DFT results

With DFT-PBEsol, we obtain for Y6FeAs2 (space group P-62m) a unit-cell volume of 211.2 Å³, a number of atoms in the cell of 9 and a volume per atom of 23.47 Å³.